At the r²SCAN level, LaSb3O9 (Cmcm) shows a single-crystal elastic constant C11 of 312 GPa, a single-crystal elastic constant C12 of 65.5 GPa, a single-crystal elastic constant C13 of 59.6 GPa, a single-crystal elastic constant C22 of 270 GPa, a single-crystal elastic constant C23 of 101 GPa and a single-crystal elastic constant C33 of 318 GPa. According to r2SCAN+rVV10, GdCBr (C2/m, monoclinic) has a single-crystal elastic constant C11 of 80.6 GPa, a single-crystal elastic constant C12 of 15.6 GPa, a single-crystal elastic constant C13 of 17.0 GPa, a single-crystal elastic constant C22 of 104 GPa, a single-crystal elastic constant C23 of 15.1 GPa and a single-crystal elastic constant C33 of 39.0 GPa. According to r2SCAN+rVV10, Au$_{3}$Sn$_{2}$Te$_{2}$ (C2/m, monoclinic) has a single-crystal elastic constant C11 of 70.0 GPa, a single-crystal elastic constant C12 of 38.5 GPa, a single-crystal elastic constant C13 of 37.1 GPa, a single-crystal elastic constant C22 of 95.2 GPa, a single-crystal elastic constant C23 of 45.2 GPa and a single-crystal elastic constant C33 of 77.4 GPa. At the r2SCAN+rVV10 level, CuTiSn$_{2}$S$_{5}$ (Cmc2$_{1}$, orthorhombic) shows a single-crystal elastic constant C44 of 13.7 GPa, a single-crystal elastic constant C55 of 21.3 GPa and a single-crystal elastic constant C66 of 20.2 GPa.